Computed values

- ZnRu₂NiSc₄ (space group R-3m): r2SCAN distance to the convex hull 26 meV/atom, cohesion energy 4.90 eV/atom, total density of states (TDOS) at E_F 0.56 per eV per atom, γ_bare 10.56 mJ/(mol K²), density 6.35 g/cm^3
- Mg₂Ti₃ (space group R-3m), -2.4% biaxial strain in the (0001) plane: PBEsol+DMFT electronic specific heat coefficient C_el/T 35.090 mJ/(mol K²)
- Ga₂CoV (space group Pnma): r2SCAN, harmonic r2SCAN ratio of the top to the bottom of the first phonon gap (1 if gapless) 1, DFT-r2SCAN zero point energy 33.7 meV/atom, DFT (r2SCAN) vibrational entropy at T = 298 K 126.4 J/(mol K)
- Ag₂CuMg₃ (space group P4/mmm): r2SCAN distance to the convex hull 21 meV/atom, cohesion energy 2.62 eV/atom, total density of states (TDOS) at E_F 0.26 per eV per atom, γ_bare 3.72 mJ/(mol K²), density 5.70 g/cm^3